Ni3Ti-type ZrPd3 by MACE-MPA-0 (machine-learned potential) -> unit cell volume 262.9 Å³, number of atoms in the cell 16, volume per atom 16.43 Å³
L12 CuNi3 by MEAM (force field) -> conventional cell volume (Z = 1) 44.53 Å³, volume per atom 11.13 Å³
TaNbCo3Cu [R3m] by HSE -> conventional cell volume (hexagonal axes) 226.8 Å³, number of atoms in the cell 18
In2Te2BrI [Cm] by PET-OMat-S+D3(BJ) (machine-learned potential) -> volume of the unit cell 439.1 Å³, number of formula units Z 2
ordered Zr0.5Ti0.5O2 [I-4m2] by PET-OMAD-S (machine-learned potential) -> volume of the conventional unit cell (12 atoms) 152.7 Å³
MgCdZn2Si2O8 [C2] by MACE-MPA-0 (machine-learned potential) -> unit cell volume 349.8 Å³, number of formula units Z 2
Tb7BiO12 [Pcca] by HSE -> unit-cell volume (Z = 4) 1232 Å³, volume per atom 15.40 Å³
ScInO3 [I4/mcm] by GGA-PBEsol -> volume of the unit cell (20 atoms) 251.8 Å³
gallium(III) phosphide by PBE+D3 -> cell volume V (Z = 4) 163.7 Å³
Cd2Zn3Se3Te2 [R3m] by r²SCAN -> unit cell volume (hexagonal axes) 823.4 Å³, number of atoms in the cell 30, volume per atom 27.45 Å³
InGaSb [P6_3/mmc] by TM -> conventional cell volume 137.7 Å³, number of formula units Z 2, volume per atom 22.95 Å³
antiperovskite Sr3SbN by r2SCAN+rVV10 -> cell volume 137.8 Å³, number of atoms in the cell 5
Hf2TiSe4Te2 [P3m1] by rev-vdW-DF2 -> conventional cell volume (9 atoms) 226.3 Å³
Heusler ScCu2In [Fm-3m] by r²SCAN -> unit cell volume 258.0 Å³, number of atoms in the cell 16, volume per atom 16.12 Å³
Ca3PbSe4 [Pmmm] by MACE-MPA-0 (machine-learned potential) -> conventional cell volume 221.5 Å³, number of formula units Z 1, volume per atom 27.68 Å³
FeCo2Pt5 [Imma] by r²SCAN -> cell volume V (Z = 4) 451.1 Å³
EuCdGeSe4 [Ama2] by revPBE -> unit cell volume 820.4 Å³, number of atoms in the cell 28
Sc2SeTe2 [R-3m] by optB86b-vdW -> conventional cell volume (hexagonal axes, Z = 3) 403.3 Å³
Tl2Ni3S4 [Fmmm] by r2SCAN+rVV10 -> cell volume 715.7 Å³, number of formula units Z 4
LiPa8S17 [C2/m] by r²SCAN -> volume of the unit cell (Z = 2) 1164 Å³
PtAl3 [Pm-3m] by PET-OMAD-S (machine-learned potential) -> cell volume V (Z = 1) 58.63 Å³
orthorhombic CuFe2S3 by PBE0 -> cell volume 462.5 Å³, number of atoms in the cell 24, volume per atom 19.27 Å³
ScTaFe3Pt3 [P-4m2] by PET-OMat-S (machine-learned potential) -> unit-cell volume 117.5 Å³, number of atoms in the cell 8
La2AgGaSb4 [P-4m2] by LDA -> volume of the conventional unit cell (8 atoms) 205.0 Å³
CaSnAs2 [I-42d] by PET-OMat-S (machine-learned potential) -> cell volume 494.7 Å³, number of formula units Z 4, volume per atom 30.92 Å³
Cs2CrClBr5 [I4mm] by GGA-PBEsol -> volume of the conventional unit cell 568.5 Å³, number of atoms in the cell 18, volume per atom 31.58 Å³
ZrSnSe2Te2 [Pm] by HSE06+D3(BJ) -> unit-cell volume 163.6 Å³, number of atoms in the cell 6
Y2Ru3Li [R-3m] by PET-OMat-S (machine-learned potential) -> cell volume V (hexagonal axes) 321.5 Å³, number of formula units Z 3
Hg4Se2STe [Amm2] by Stillinger-Weber (force field) -> unit cell volume 457.6 Å³, number of formula units Z 2
UPuO4 [P4/mmm] by r²SCAN -> cell volume V (Z = 1) 79.38 Å³
Tl5NdS4 [C2/m] by HSEsol -> unit cell volume 582.4 Å³, number of formula units Z 2
Zn6In2N [Fm-3m] by AM05 -> unit cell volume (36 atoms) 557.1 Å³, volume per atom 15.48 Å³